Compound  Theory  Remark  Film-normal component of the film material's bulk static dielectric tensor  Clamped-ion bulk permittivity of the film material in the film thickness direction
P42/mnm MgF2(100) on I41/amd Mo2N(001)  r2SCAN+rVV10  this method missed its lab check  5.29  1.96
Fm-3m HfO2(111) on monolayer HfS2  r2SCAN+rVV10  this method missed its lab check  31.9  4.93
Pbca HfO2(001) on Pnma NiSi(001)  r2SCAN+rVV10  this method missed its lab check  18.9  4.77
Fe(110) covered by monoclinic HfO2(10-1)  r2SCAN+rVV10  this method missed its lab check  16.1  4.43